formula & theory & remark & result \\
\hline
a-Zn$_{28.5}$Al$_{6.1}$Si$_{5.7}$Sn$_{3.5}$O$_{56.1}$ & r²SCAN+rVV10 & a learned potential made the glass & average BEC of Al 2.72 e; average BEC of O -1.94 e; average BEC of Si 3.22 e; average BEC of Sn 3.81 e; average BEC of Zn 2.12 e \\
amorphous Hf82La18 oxide & r²SCAN+rVV10 & a learned potential made the glass & average BEC of Hf 4.93 e; average BEC of La 4.30 e; average BEC of O -2.52 e \\
a-Al$_{32.2}$Y$_5$K$_{4.6}$O$_{58.2}$ & r²SCAN+rVV10 & a learned potential made the glass & average BEC of Al 2.64 e; average BEC of K 1.21 e; average BEC of O -1.86 e; average BEC of Y 3.49 e \\
a-Al$_{16.6}$Si$_{13.7}$Hf$_{5.8}$O$_{63.9}$ & r²SCAN+rVV10 & a learned potential made the glass & average BEC of Al 2.80 e; average BEC of Hf 4.43 e; average BEC of O -1.83 e; average BEC of Si 3.29 e \\
a-Ta$_{16}$Ti$_{8.4}$Nb$_{3.3}$Si$_{2.4}$O$_{69.9}$ & r²SCAN+rVV10 & a learned potential made the glass & average BEC of Nb 6.52 e; average BEC of O -2.50 e; average BEC of Si 4.17 e; average BEC of Ta 6.42 e; average BEC of Ti 4.98 e \\
a-Zn$_{27.5}$Sn$_{9.6}$In$_{6.5}$O$_{56.4}$ & r²SCAN+rVV10 & a learned potential made the glass & average BEC of In 3.20 e; average BEC of O -2.08 e; average BEC of Sn 3.92 e; average BEC of Zn 2.14 e \\
amorphous Hf46Al30Si24 oxide & r²SCAN+rVV10 & a learned potential made the glass & average BEC of Al 2.95 e; average BEC of Hf 4.66 e; average BEC of O -2.07 e; average BEC of Si 3.44 e \\
a-Si$_{27.4}$Zn$_{4.1}$P$_{2.7}$O$_{65.8}$ & r²SCAN+rVV10 & a learned potential made the glass; the cells have voids & average BEC of O -1.59 e; average BEC of P 3.39 e; average BEC of Si 3.21 e; average BEC of Zn 1.88 e \\
amorphous La49Ti23Zr16Sc12 oxide & r²SCAN+rVV10 & a learned potential made the glass & average BEC of La 4.24 e; average BEC of O -2.57 e; average BEC of Sc 3.73 e; average BEC of Ti 4.42 e; average BEC of Zr 5.00 e \\
a-Ga$_{18}$In$_{11.1}$W$_{6.8}$O$_{64.1}$ & r²SCAN+rVV10 & a learned potential made the glass & average BEC of Ga 3.04 e; average BEC of In 3.48 e; average BEC of O -2.03 e; average BEC of W 5.30 e \\
a-B$_{21.2}$Si$_{18.8}$O$_{40.8}$N$_{19.2}$ & r²SCAN+rVV10 & a learned potential made the glass; the cells have voids & average BEC of B 2.11 e; average BEC of N -1.95 e; average BEC of O -1.67 e; average BEC of Si 3.21 e \\
amorphous germanium-arsenic-tellurium-selenium (15 at.% Ge, 27 at.% As, 15 at.% Te and 43 at.% Se) & r²SCAN+rVV10 & a learned potential made the glass & average BEC of As 0.94 e; average BEC of Ge 2.36 e; average BEC of Se -1.29 e; average BEC of Te -0.48 e \\